r2SCAN+rVV10 run on orthorhombic SiAs2 in Pbam finished: D_calc = 4.23 g/cm3, formation energy with respect to competing phases = -29 meV/atom, cohesion energy = 3.75 eV per atom [observed: density 4.3 g/cm³]